Computed values

According to DFT-r2SCAN, Hf4TiRu5 (space group P4/mmm) has an interband ε2 (0.5 eV) of 22, an interband ε2 (0.75 eV) of 30, an interband ε2 (1 eV) of 24, an interband ε2 (1.25 eV) of 21, an interband ε2 (1.5 eV) of 21 and an interband ε2 (2 eV) of 26.
According to r2SCAN+rVV10, melt-quenched amorphous In₁₃Ge₁₀Se₆₁Te₁₆ (remark: a learned potential made the glass) has a mean Born charge (Ge) of 2.48 e, a mean Born charge (In) of 2.99 e, a mean Born charge (Se) of -1.25 e and a mean Born charge (Te) of 0.82 e.
At the r2SCAN+U level, Ra₂LuMoO₆ (space group Immm) shows an electrons per atom (filled shells, Lu 5d) of 1.4, a band centre from the valence band top (filled shells, Lu 5d) of -4.28 eV, an electrons per atom (filled shells, Lu 4f) of 14, a band centre from the valence band top (filled shells, Lu 4f) of -3.40 eV, an electrons per atom (filled shells, Mo 4d) of 3.5 and a band centre from the valence band top (filled shells, Mo 4d) of -4.87 eV.
At the DFT-HSE06 level, Si on Ga's site next to Ti on Ga's site in beta-Ga2O3 (space group C2/m) shows a binding energy (positive if they attract) (Si_Ga(+1) + Ti_Ga(+1) → Si_Ga–Ti_Ga(+2)) of -0.27 eV and a binding energy (positive if they attract) (Si_Ga(+1) + Ti_Ga(0) → Si_Ga–Ti_Ga(+1)) of 0.02 eV.
According to DFT-r2SCAN, SrPtAu₁₁ (space group C2/m) has a plasma frequency of 4.87 eV, a rms Fermi velocity of 8.21 ×10⁵ m/s, a resistivity times mean free path of 18.1 ×10⁻¹⁶ Ω m², a lowest plasma frequency of 3.84 eV, a highest plasma frequency of 5.38 eV and a resistivity times mean free path along best axis of 15.2 ×10⁻¹⁶ Ω m².
According to PET-OMat-S (machine-learned potential), CrFe₅In₂ (space group I4/mmm) has a shear modulus (Hill average) of 36.86 GPa, a Young's modulus (Hill average) of 98.26 GPa, an elastic constant C11 of 184.4 GPa, an elastic constant C12 of 21.34 GPa, an elastic constant C13 of 80.63 GPa and an elastic constant C33 of 151.3 GPa.
At the r2SCAN+rVV10 level, C₂₀H₁₂MnN₂O₄ (space group C2/c) shows a distance to the next valence band of its spin of 0.23 eV.
At the SevenNet-0 (machine-learned potential) level, Pb₆S₅Te (space group C2/m) shows a lowest optical phonon at the zone centre (negative if imaginary) of -39.36 cm⁻¹.
At the DFT-r2SCAN level, a neutral mercury-site vacancy in MgHgS₂ (space group P3m1) (Hg-rich) shows a change of net moment of 0.0 μB.
According to DFT-r2SCAN, YAsO (space group Imm2) has a wavelength (dip in reflectance) of 420 nm and a reflectance (dip in reflectance) of 35 %.
According to PBEsol+DMFT, LaY3Fe4C4 (space group I4mm) has a largest lasting moment of a d shell in the paramagnet of 0.250 μB, a largest instantaneous moment of a d shell of 1.714 μB and a mass enhancement of the quasiparticles of 1.213.
According to r2SCAN+rVV10 with HSE06 band edges, Y vacancy in YAgTe2 (space group P-421m) (in the growth that favours it most) has a formation energy with Fermi level at valence band top (charge +1) of 2.04 eV, a formation energy with Fermi level at valence band top (charge -2) of 2.59 eV and a formation energy with Fermi level at valence band top (charge -3) of 2.79 eV.
According to DFT-r2SCAN, ZrTiNi₂Cu₂Al₂ (space group P4̄m2) has a nearest neighbours (Cu–Al) of 2.54 Å, a nearest neighbours (Ti–Cu) of 2.54 Å, a nearest neighbours (Ni–Al) of 2.55 Å, a nearest neighbours (Ti–Ni) of 2.55 Å and a nearest neighbours (Zr–Ni) of 2.67 Å.
According to DFT-r2SCAN, La₄Ni₅Cu₂ (space group P2/m) has a states at the Fermi level of 0.47 per eV per atom.
At the r2SCAN with HSE06 band edges level, carbon on the nitrogen site in BeGeN₂ (space group I4̄2d) shows a zero phonon line (electron capture at charge 0) of 2.85 eV, a relaxation energy (electron capture at charge 0) of 0.83 eV, a mean phonon energy (electron capture at charge 0) of 83 meV, a lower bound on the Huang Rhys factor (electron capture at charge 0) of 10.1, a classical barrier to nonradiative capture (electron capture at charge 0) of 1.21 eV and an emission peak if radiative (electron capture at charge 0) of 2.01 eV.
At the DFT-HSE06 level, niobium on the hafnium site in Hf₃ZrO₈ (space group I4̄2m) (site 2a at 0 0 0) shows a transition level above valence band (+1/0) of 3.89 eV, a transition level below conduction band (+1/0) of 2.28 eV, a transition level above valence band (0/-1) of 4.43 eV and a transition level below conduction band (0/-1) of 1.75 eV.
According to DFT-r2SCAN, Na4Ag3BaF12 (space group Im-3) has a mean Bader charge (Na) of 0.89 e, a mean Bader charge (Ag) of 1.21 e, a mean Bader charge (Ba) of 1.74 e and a mean Bader charge (F) of -0.75 e.
At the r2SCAN+rVV10 level, ZrTa2Se6 (space group C2/m) shows a reflectance (450 nm) of 22 %, a reflectance (550 nm) of 38 %, a reflectance (633 nm) of 45 % and a reflectance (650 nm) of 46 %.
According to DFT-r2SCAN, RbLiNpO3 (space group Cmcm) has an electron mass (along c) of 2.5 m_e and an electron mass (along a) of 2.9 m_e.
According to r2SCAN+U, Na₆MnF₈ (space group Fm3̄m) has a mean electron mass of 0.58 m_e.
At the HSE06+SOC level, holes in SrSnS₂ (space group Cm) shows a highest power factor over relaxation time (300 K) of 6.6 ×10¹⁰ W/(m K² s), a highest power factor over relaxation time (600 K) of 23 ×10¹⁰ W/(m K² s) and a highest power factor over relaxation time (900 K) of 43 ×10¹⁰ W/(m K² s).
According to DFT-HSE06, Ba₄SnGe₃O₁₂ (space group P1) (+2% biaxial strain in the (001) plane) has a calculated smallest direct gap of 4.779 eV and a mean in-plane stress, positive in tension of 1.762 GPa.
According to DFT-HSE06, Nd3Se4 (space group I-43d) (remark: 4f levels left out) has a calculated band gap of 0.00 eV.
According to DFT-r2SCAN, Na₂MnNpSe₄ (space group P2/m) has an electron mass (along b) of 2.8 m_e, an electron mass (at 8° from a) of 11 m_e and an electron mass (at 8° from the normal to the ab plane) of 26 m_e.